Calculated properties

We ran DFT (r2SCAN) on CrPt4CuGa2 [P4/mmm] and found that its magnitude of the Cu quadrupole coupling constant is 9.63 MHz and its highest nuclear quadrupole resonance frequency of copper is 4.85 MHz.

When Mg2GaIn3O8 [R3m] is calculated with DFT (PBEsol), the onset of the high-absorption region (α ≥ 10/μm) is 3.292 eV, the reflectance (589 nm) is 14.44 %, the index of refraction n for 589 nm light is 2.219, the k at 589 nm is 0.110, the index of refraction n for 193 nm light is 2.122 and the k at 193 nm is 0.588.

We ran DFT (r2SCAN) on Mg2Hf2Ir3 [R-3m] and found that its computed band gap in the presence of spin-orbit coupling is 0.00 eV.

When Rb2NbBr2I4 [C2/m] (+0.5% uniaxial strain parallel to [100]) is calculated with SevenNet-0 (machine-learned potential), the E(ε) − E(0) is 0.021 meV atom⁻¹ and the uniaxial stress (+ tensile, − compressive) is 0.032 GPa.

When Ca3Fe2O5Br2 [I4/mmm] is calculated with r²SCAN+U+rVV10, the density-of-states mass of conduction electrons is 28 m_e, the effective conduction band density of states (300 K) is 3.7e+21 cm⁻³, the separation between the lowest conduction band and the next one of the same spin is 0.00 eV, the hole mass is 1.1 m_e, the effective hole mass for density of states calculations is 4.1 m_e and the 300 K effective density of valence-band states NV is 2.1e+20 cm⁻³.

We ran DFT (r2SCAN) on Sm3Cu3Sb4 [I-43d] (temperature: 300 K) and found that its median speed of heat-carrying phonons is 2.3 km/s.

We ran DFT (r2SCAN) on Ba2Eu(AsO4)2 [R-3m] and found that its volume magnetization μ0M is 0.41 T.

We ran HSE06+SOC on electrons in Mg2Si2As3P [C2] and found that its S at carrier concentration 1e+18 cm⁻³ and T = 600 K is -454 μV/K, its S at carrier concentration 1e+19 cm⁻³ and T = 600 K is -262 μV/K and its S at carrier concentration 1e+20 cm⁻³ and T = 600 K is -119 μV/K.

When Sr3WS6 [C2/m] is calculated with WC, the computed Eg (direct) is 0.374 eV.

When BaBeO2 [Cmce] is calculated with hybrid DFT (HSE06), the computed minimum direct band gap is 5.66 eV.

When LaCuGa [P6_3/mmc] is calculated with DFT (r2SCAN), the volume-specific absorption cross-section σ_abs/V of a small sphere in H₂O (400–700 nm) is 25 μm²/μm³ and the volume-specific absorption cross-section σ_abs/V of a small sphere in H₂O (700–1350 nm) is 6.2 μm²/μm³.

We ran DFT (r2SCAN) on HfGe2 [Fddd] and found that its volume-specific absorption cross-section σ_abs/V of a small sphere in H₂O (400–700 nm) is 11 μm²/μm³ and its volume-specific absorption cross-section σ_abs/V of a small sphere in H₂O (700–1350 nm) is 5.0 μm²/μm³.

We ran DFT (r2SCAN) on Tb2Cu(SO4)2(TeO3)2 [P-1] (temperature: 600 K) and found that its phononic part of the thermal conductivity is 1.3 W m-1 K-1, its κ_lat without phonon-isotope scattering is 1.3 W m-1 K-1, its lattice thermal conductivity κL for 100 nm grains is 1.2 W m-1 K-1, its lattice contribution to the thermal diffusivity is 0.48 mm²/s, its volumetric specific heat at constant volume is 2.75 MJ/(m³ K) and its heat-capacity-weighted anharmonic linewidth-to-frequency ratio in percent is 6.0.

When YVGe3 [P63/mmc] is calculated with DFT (r2SCAN), the modulus of rigidity (G) is 56.2 GPa, the tensile modulus is 141 GPa, the Poisson coefficient is 0.26, the D_calc is 6.42 g/cm^3, the bulk modulus under hydrostatic loading is 96.1 GPa and the universal elastic anisotropy index is 0.16.

We ran r²SCAN+rVV10 with HSE06 band edges on F on S's site in Mg2Al2S5 [P-3m1] (site 2d at 1/3 2/3 0.81, in the growth that favours it most) and found that its formation energy E_f of the defect with charge +1 for a Fermi level at the top of the valence band is -1.17 eV and its formation energy E_f of the defect with charge -1 for a Fermi level at the top of the valence band is 3.93 eV.

When the (11-20) surface of BaPd2Ge [P63/mmc] (6.6 Å film) is calculated with vdW-DF3-opt1, the near-Fermi-level density of states (DOS, window half-width ≈ 0.2 eV) is 0.697 states/eV per atom.

When the (010) facet of MgBeCd2Te4 [Cm] (thickness t = 8.8 Å) is calculated with hybrid DFT (HSE06), the conduction band minimum below the vacuum level is 3.23 eV.

When Sc2CuZn2 [C2/m] is calculated with DFT (r2SCAN), the modulus of rigidity (G) is 24.6 GPa, the tensile modulus is 67.4 GPa, the Poisson coefficient is 0.37, the D_calc is 5.39 g/cm^3, the bulk modulus under hydrostatic loading is 86.1 GPa and the universal elastic anisotropy index is 11.

When Cu5Si2 [Cmcm] is calculated with DFT (r2SCAN), the spectral position of the reflectivity minimum is 470 nm and the reflectance at the dip is 46 %.

We ran DFT (r2SCAN) on SrHg3 [P6_3/mmc] and found that its superconducting gap parameter Δ is 0.42 meV, its relative spread of the superconducting gap is 26 %, its London penetration depth λL is 52 nm, its coherence length is 190 nm, its phonon-enhanced Sommerfeld coefficient is 9.8 mJ/(K² mol of formula units) and its spin-summed density of states at the Fermi energy is 0.52 per eV per atom.

When NiPtAg2O4 [P2/m] (+3% uniaxial strain parallel to [010]) is calculated with BEEF-vdW (remark: without LO-TO splitting), the highest-frequency Γ mode without LO–TO splitting is 604 1/cm.

When Co3Pd2 [P4/mmm] (on the lattice of Co3Ni2) is calculated with MACE-MPA-0 (machine-learned potential), the elastic stiffness constant C44 is 213.7 GPa, the Hill-averaged Poisson ratio is 0.335, the longitudinal wave speed cL in a polycrystal is 7.639 km/s, the transverse sound velocity vt of the polycrystalline aggregate is 3.803 km/s and the ΘD (elastic) is 572.1 K.

When Sb2AsS2 (C2/m) is measured, the density is 5.21 g/cm³ (pääkkönenite, calculated from X-ray cell). We ran r²SCAN+D4 on Sb2AsS2 [C2/m] and found that its D_calc is 5.15 g/cm^3 and its energy relative to competing phases is -8 meV atom⁻¹.

We ran r²SCAN+rVV10 on KLaCdBr6 [P-31c] and found that its average K Bader charge is 0.86 e, its average La Bader charge is 2.03 e, its average Cd Bader charge is 1.11 e and its average Br Bader charge is -0.67 e.

When Im-3m Cs(111) on R-3m Al4C3(0001) is calculated with r²SCAN+rVV10 (remark: this method failed a lab check: work of separation), the interfacial work of separation is 0.214 J m-2.

When V4WMn [P2/m] is calculated with DFT (r2SCAN), the average V Bader charge is 0.44 e, the average W Bader charge is -1.05 e and the average Mn Bader charge is -0.71 e.

We ran r²SCAN+rVV10 on SrCrSnAs2 [Pbcm] and found that its computed bandgap energy is 0.00 eV.

When monolayer PdSe2 on 1T-TaSe2 is calculated with r²SCAN+rVV10, the unrelaxed separation energy per unit area is 0.289 J m-2, the height of the monolayer above the substrate surface is 3.14 Å and the work function Φ of the contact is 4.85 eV.

We ran DFT (r2SCAN) on a-In–Ge–O (34.4 at.% In, 4.7 at.% Ge and 60.9 at.% O) (remark: a learned potential made the glass) and found that its ε(0) is 14.428.

We ran DFT (r2SCAN) on Rb2CrPu3O12 [C2/m] and found that its 300 K effective density of valence-band states NV is 1.4e+20 cm⁻³, its energy separation to the next valence band of the same spin is 0.05 eV and its absolute energy difference between the majority- and minority-spin VBMs is 0.86 eV.

We ran DFT (r2SCAN) on CaAg5Zn7 [Imm2] and found that its CIELAB lightness is 92, its colour parameter a* is 1, its color parameter b* is 6 and its metric chroma C*ab is 6.

We ran hybrid DFT (HSE06) on VTaGe4 [C2/m] (at p = 10 GPa) and found that its lowest optical phonon frequency at Γ (imaginary shown as negative) is 148.9 1/cm.